Computed values

crystal  system  method  remark  result
Sb(0001)/Re-terminated rhenium diboride-structured ReB2(0001) interface  -  r²SCAN+rVV10  -  work of separation W_sep 1.79 J/m²; W_ad (capped at 2γ_metal) 0.60 J/m²; Young's contact angle 0 deg; metal–substrate distance 2.42 Å
ordered inverse spinel magnesium orthotitanate  holes  r²SCAN+SOC  The holes are so heavy that they may hop rather than move in bands, which the calculation assumes  maximum S²σ/τ at 300 K 16 ×10¹⁰ W/(m K² s); maximum S²σ/τ at 600 K 20 ×10¹⁰ W/(m K² s); maximum S²σ/τ at 900 K 21 ×10¹⁰ W/(m K² s)